compound, symmetry, system, method, result
Zn2Hg4TeSSe4, Cm, 1 + 1 superlattice, r²SCAN, density 7.100 g/cm³; ⟨dNN⟩ 2.506 Å; cell parameter a 7.394 Å; lattice parameter b 12.74 Å; cell length c 6.993 Å; conventional-cell β 90.56 deg
CsBa(CO3)2, C2/c, -, r²SCAN, main component Vzz of the EFG tensor at Cs 2.66 ×10²¹ V/m²; asymmetry parameter η of the Cs EFG tensor 0.88; Cs NQCC (absolute value) 0.220 MHz; highest-frequency Cs NQR line 0.043 MHz; main component Vzz of the EFG tensor at Ba 1.34 ×10²¹ V/m²; asymmetry parameter η of the Ba EFG tensor 0.09